Calculated properties

Within PET-OMat-S (machine-learned potential), La₂YScO₆ (#187) is found to have a volume of the unit cell of 198.8 Å³, a number of atoms in the cell of 10 and a volume per atom of 19.88 Å³.